| compound | space group | system | method | remark | mean electron effective mass [electron masses] | measured |
|---|---|---|---|---|---|---|
| rhombohedral Na3Ge3AsP2 | R3m | - | r2SCAN | - | 0.28 | - |
| calcite-type ScBO3 | R-3c | - | r2SCAN | - | 1.46 | - |
| trigonal GeSiO4 | P321 | at 3 GPa | PBEsol | - | 0.55 | - |
| monoclinic YInGa3Al3N8 | Pm | - | PBEsol | - | 0.22 | - |
| zinc-blende cadmium telluride | F-43m | +1% biaxial strain in the (001) plane, other dimensions held | PBEsol | - | 0.05 | unstrained CdTe (zincblende, F-43m): electron mass = 0.11 m_e (300 K) |
| monoclinic W2Se3S | Cm | nanosheet, 1 layer | rev-vdW-DF2 | - | 0.43 | - |
| La4ScAlLu2O12 | Cm | - | PBE | - | 2.59 | - |
| TlSe-type thallium indium ditelluride | I4/mcm | - | r2SCAN+rVV10 | - | 0.17 | - |
| tetragonal Cs2InAlBrCl5 | I4mm | - | PBE | - | 0.44 | - |
| cubic TiOS | P213 | - | LDA | - | 1.01 | - |
| tetragonal tin strontium hafnium oxide (SnSrHf2O6) | P4/mmm | - | PBEsol | doubtful | 0.47 | - |
| YCuAsI | P-3m1 | - | r2SCAN | - | 0.94 | - |
| Cd2BeSe3 | I-4m2 | - | mBJ | - | 0.20 | - |
| cubic gallium phosphide | - | +1.2% biaxial strain in the (001) plane | LDA | - | 0.31 | GaP (F-43m): electron mass = 0.25 m_e (n-type, cyclotron mass, B along [100], pulsed-field cyclotron resonance) |
| zinc-blende aluminum arsenide | F-43m | -0.8% biaxial strain in the (111) plane | PBE | - | 0.32 | unstrained AlAs (zincblende, F-43m): electron mass = 0.35 m_e (300 K) |
| orthorhombic strontium arsenide (Sr3As4) | Fdd2 | - | r2SCAN | - | 0.38 | - |
| monoclinic lead zirconium titanium oxide (Pb3ZrTi2O9) | Pm | -1% uniaxial strain along [010] | r2SCAN | doubtful | 1.22 | - |
| orthorhombic Sn3SiC4 | Amm2 | Imm2 order | vdW-DF-cx | - | 0.28 | - |
| trigonal AlBAs2 | P3m1 | - | GLLB-SC | doubtful | 0.26 | - |
| antifluorite lithium selenide | - | - | PBEsol | - | 0.37 | - |
| ZnSiN2 | R-3m | - | LDA | - | 0.43 | - |
| rhombohedral scandium aluminum nitride (ScAlN2) | R-3m | - | PBEsol | - | 0.35 | - |
| monoclinic CsLuS2O8 | C2/m | +1.5% biaxial strain in the (100) plane | r2SCAN | - | 0.55 | - |
| rhombohedral sodium thallium oxide (NaTlO2) | R-3m | at 4.5 GPa | WC | - | 0.23 | - |
| tetragonal Al2AsSb | P-4m2 | +0.75% biaxial strain in the (001) plane | PBEsol | - | 0.12 | - |
| HgGa4As4Se | R3m | - | r2SCAN+rVV10 | - | 0.05 | - |
| RbAuBr3 | C2/m | - | r2SCAN+rVV10 | - | 0.21 | - |
| rhombohedral In3BN4 | R-3m | - | WC | doubtful: the gap is so narrow that the bands may be inverted | 0.10 | - |
| monoclinic GeSi9 | Cm | at 6 GPa | r2SCAN | doubtful | 0.26 | - |
| zinc-blende boron phosphide | F-43m | at 3 GPa | GLLB-SC | - | 0.31 | BP (zincblende, F-43m) at ambient pressure: electron mass = 0.67 m_e (300 K) |
| trigonal LaHfSbO6 | P312 | - | r2SCAN | - | 0.58 | - |
| rock-salt sodium bromide | - | - | LDA | - | 0.30 | - |